Task: estimate the r2SCAN+rVV10 result for amorphous Hf70Al30 oxynitride with 50% N (remark: a learned potential made the glass).
Answer: vibrational entropy at 300 K 2.25 k_B per atom and zero-point energy 74.2 meV/atom

Task: estimate the r²SCAN result for orthorhombic TaW$_3$ (Cmcm).
Answer: energy above hull 8 meV/atom, cohesive energy 8.05 eV/atom, states at Fermi level 0.33 per eV per atom, unenhanced Sommerfeld coefficient 3.12 mJ/(mol K²), density 18.64 g/cm³ and formation energy with spin-orbit coupling -0.088 eV/atom

Task: estimate the r²SCAN result for monoclinic Ni$_5$P (C2/m).
Answer: energy above hull 61 meV/atom, cohesive energy 4.67 eV/atom, states at Fermi level 0.91 per eV per atom, unenhanced Sommerfeld coefficient 12.84 mJ/(mol K²) and density 8.56 g/cm³

Task: estimate the PBEsol+DMFT result for VMnFeGa (P42/mmc).
Answer: electronic heat capacity coefficient γ 20.124 mJ/(mol K²)

Q: What does r²SCAN give for Sr6CuZn (Amm2)?
A: The energy above hull is 58 meV/atom, the cohesive energy is 2.03 eV/atom, the states at Fermi level is 0.91 per eV per atom, the unenhanced Sommerfeld coefficient is 17.20 mJ/(mol K²) and the density is 2.96 g/cm³.

Q: What does r²SCAN give for orthorhombic Ca$_5$F$_{22}$Zr$_3$ (P2$_1$2$_1$2)?
A: The vibrational entropy (50 K) is 39 J/(mol K), the vibrational entropy (100 K) is 162 J/(mol K), the vibrational entropy (200 K) is 447 J/(mol K), the vibrational entropy (298 K) is 681 J/(mol K), the vibrational entropy (600 K) is 1158 J/(mol K) and the vibrational entropy (1000 K) is 1530 J/(mol K).

Task: estimate the r2SCAN+rVV10 result for tetragonal Br$_2$ORb$_4$ (I4/mmm).
Answer: vibrational entropy (50 K) 100.8 J/(mol K), vibrational entropy (100 K) 191.8 J/(mol K), vibrational entropy (200 K) 300.3 J/(mol K), vibrational entropy (298 K) 367.5 J/(mol K), vibrational entropy (600 K) 487.2 J/(mol K) and vibrational entropy (1000 K) 576.1 J/(mol K)

Task: estimate the r²SCAN result for trigonal As$_4$Ca$_3$Cu$_2$Mg$_2$ (P$\bar{3}$m1).
Answer: vibrational entropy (50 K) 31 J/(mol K), vibrational entropy (100 K) 116 J/(mol K), vibrational entropy (200 K) 261 J/(mol K), vibrational entropy (298 K) 361 J/(mol K), vibrational entropy (600 K) 546 J/(mol K) and vibrational entropy (1000 K) 684 J/(mol K)

Task: estimate the r²SCAN result for tetragonal GaNbRh$_2$ (P4/mmm).
Answer: energy above hull 38 meV/atom, cohesive energy 5.69 eV/atom, states at Fermi level 0.48 per eV per atom, unenhanced Sommerfeld coefficient 4.56 mJ/(mol K²) and density 10.5 g/cm³

Q: What does PET-OMAD-S (machine-learned potential) give for SnGeO4 (Cmmm)?
A: The lowest optical phonon at the zone centre (negative if imaginary) is 97.92 cm⁻¹, the mean linear thermal expansion coefficient at 300 K is 4.551 10⁻⁶/K, the mean Grüneisen parameter at 300 K is 0.979, the heat capacity at constant pressure at 300 K is 110.34 J/(mol K) and the entropy at 298.15 K is 102.36 J/(mol K).

Task: estimate the PBEsol+DMFT result for tetragonal CoPt$_4$ (I4/m).
Answer: electronic heat capacity coefficient γ 57.90 mJ/(mol K²)

Q: What does r²SCAN give for cubic In$_2$LiRu (Fm$\bar{3}$m)?
A: The isochoric heat capacity (50 K) is 33.2 J/(mol K), the isochoric heat capacity (100 K) is 63.2 J/(mol K), the isochoric heat capacity (200 K) is 85.6 J/(mol K), the isochoric heat capacity (298 K) is 92.4 J/(mol K), the isochoric heat capacity (600 K) is 98.0 J/(mol K) and the isochoric heat capacity (1000 K) is 99.2 J/(mol K).